Simulation summary

SnZr2 in Pnma, (100) surface plane, Zr termination above Zr and Sn by r2SCAN meta-GGA => Δz of surface Zr (positive away from the slab center) -0.16 Å
Cs6OTe2 in P-3m1 by r2SCAN+D4 => formation energy -1.24 eV atom⁻¹
PbC12N4H10Cl2 in P-1 by r2SCAN+rVV10 => conduction-band effective mass 2.80 m0
RhZnSr2O6 in P2_1/c by r2SCAN meta-GGA => elastic modulus c11 221 GPa, elastic modulus c12 99.1 GPa, elastic modulus c13 130 GPa, elastic modulus c22 217 GPa, elastic modulus c23 100 GPa, elastic modulus c33 204 GPa
AlIr2Ti3O in Fd-3m by GGA-PBEsol => calculated density 10.22 g/cc, energy above the convex hull of competing phases -28 meV per atom, electronic DOS g(EF) 0.41 per eV per atom
NiP2O7 in P2_1 by r2SCAN+U (remark: signs depend on the cell's orientation) => piezoelectric constant e14 0.01 C/m2, piezoelectric constant e16 0.13 C/m2, piezoelectric constant e21 0.01 C/m2, piezoelectric constant e22 -0.08 C/m2, piezoelectric constant e23 0.48 C/m2, piezoelectric constant e25 -0.11 C/m2
PbSnSrRb2Se4 in Cm by PET-MAD-S 1.6 (machine-learned potential) => bulk elastic modulus 20 GPa
Sc4PdCu3 in P4/mmm by r2SCAN meta-GGA => CIELAB lightness L* 69, a* 6, b* 17, C* 18
F-43m CdSe(110) deposited on Cmcm SnSe(010), lattice match 2 by r2SCAN+rVV10 => W_sep 0.311 J/m^2, shortest distance across the interface 2.88 Å, interfacial dipole shift 0.392 eV
C32H16GeI2N8 in P-1 by r2SCAN+rVV10 => effective electron mass along a direction 12° from [010] 2.1 m0, electron effective mass at 18° from the normal to the bc plane 6.4 m0, electron mass 19° off the [1−11] direction 14 m0
AlW2Si in P4mm by r2SCAN meta-GGA => average partial charge on tungsten by Bader partitioning -0.61 e, average partial charge on aluminum by Bader partitioning 1.86 e, average partial charge on silicon by Bader partitioning -0.65 e
CrMg2BaN4 in Pmn2_1 by r2SCAN shifted to the HSE06 gap => real part of the refractive index for E ∥ a at 589 nm 2.72, refractive index nb at 589 nm 2.67, nc(589 nm) 2.70
YAP (AlYO3) by SCAN => C33 395 GPa, C44 150 GPa, C66 172 GPa
Bi2YSr in R-3m by r2SCAN+rVV10 => electron occupation of the 4d subshell per yttrium atom 1.9, electron occupation of the 6s subshell per bismuth atom 1.7, occupied Bi 6s band center relative to the Fermi level -9.89 eV, electron occupation of the 6p subshell per bismuth atom 4.1, occupied Bi 6p band center relative to the Fermi level -1.23 eV
InScTe3 in Cmc2_1, In-on-Te antisite defect (In_Te), site 4a at 0 0.06 0.75 by r2SCAN+rVV10 with HSE06 band edges (remark: further charges may be stable) => (+/3+) transition level above the valence band 0.01 eV, (+/3+) transition level below the conduction band 1.15 eV, (−/+) transition level above the valence band 0.70 eV, (−/+) transition level below the conduction band 0.46 eV
Ta7Cu3O19 in P6_3/m by r2SCAN meta-GGA => dE_g/dP 11.6 meV/GPa, calculated slope of Eg versus the natural logarithm of volume -2.49 eV, calculated V(∂Eg^dir/∂V) -2.86 eV, bulk modulus 215 GPa
OsRb2F6 in P-3m1 by HSE06 hybrid DFT => calculated Eg^dir 2.34 eV
InAg2S3 in Cc by r2SCAN meta-GGA => formation energy -0.34 eV atom⁻¹
ScF3 in P6/mmm, (21-30) surface plane, a half-occupied layer of ScF termination above F, from the bulk band edges by r2SCAN meta-GGA => E_vac − E_CBM 3.59 eV
PdAg2TlF8 in Cmmm by r2SCAN meta-GGA => magnetic moment per atom 0.00 μ_B/atom
Y2LiKTe4 in Cmcm by r2SCAN+rVV10 => energy above hull (E_hull) 32 meV per atom, E_coh 4.22 eV atom⁻¹, calculated density 4.79 g/cc, formation energy with SOC -1.559 eV atom⁻¹
MnCaSb2 in P4/nmm, +3% biaxial strain in the (001) plane, other dimensions held by r2SCAN meta-GGA => ⟨dNN⟩ 3.020 Å, minimum distance from Sb to its nearest neighbors 2.782 Å, distance from antimony to the furthest atom in its first coordination sphere 3.356 Å
Zn2MgSe3 in Cc, vacant Mg site (Va_Mg), in the growth that favours it most by r2SCAN with HSE06 band edges => defect formation energy at the valence band maximum (q = +2) 1.15 eV, defect formation energy at the valence band maximum (q = -1) 2.73 eV, defect formation energy at the valence band maximum (q = -2) 4.13 eV
Tl2AgBr3Cl in Amm2 by r2SCAN+rVV10 shifted to the HSE06 gap => calculated onset energy in excess of the band gap Eg 0.14 eV, photon energy hν at the 10 per micron onset of direct absorption 0.98 eV, direct absorption coefficient at 589 nm 6.4 per μm, ideal solar cell efficiency for a 0.5 μm thick absorber with direct absorption only 23.9 %
Pt2PdSrO6 in Cmmm, +4.5% biaxial strain in the (100) plane, other dimensions held by SevenNet-0 (machine-learned potential) => strain energy 56.17 meV per atom, mean in-plane normal stress in the tension-positive convention 14.59 GPa
Pnma Co2Si(100) deposited on P-3m1 SiTe2(10-10) by r2SCAN+rVV10 => W_sep 2.95 J/m^2, shortest distance across the interface 2.21 Å, contact potential -0.57 eV
Bi2BaO6 in P-31m by DFT-LDA => calculated band gap Eg 1.47 eV [observed: band gap = 1.93 eV (PbSb2O6 type)]
SrNi3Zn6 in R3m by r2SCAN meta-GGA => reflectance at a wavelength of 450 nm 58 %, reflectance at a wavelength of 550 nm 56 %, reflectance at a wavelength of 633 nm 58 %, reflectance at a wavelength of 650 nm 59 %
MgPd5P in P4/mmm by r2SCAN meta-GGA => electrical resistivity along the a axis at room temperature 13 uOhm cm, c-axis resistivity at room temperature 8.8 uOhm cm
Sb2Al3As5 in I-4m2, at 3 GPa by GGA-PBEsol => mean density of states in a window of roughly ±0.2 eV centred on EF 0.170 states/eV per atom
ThMn12-type Fe12Y by r2SCAN meta-GGA => Y 4d partial density of states at the Fermi level per eV per Y atom 0.40, Fe 3d partial density of states at the Fermi level per eV per Fe atom 0.53
C4N2S2BrCl in Pnma by r2SCAN+rVV10 shifted to the HSE06 gap => calculated onset energy in excess of the band gap Eg 0.11 eV, photon energy hν at the 10 per micron onset of direct absorption 2.54 eV, direct absorption coefficient at 589 nm 0.00 per μm, ideal solar cell efficiency for a 0.5 μm thick absorber with direct absorption only 12.1 %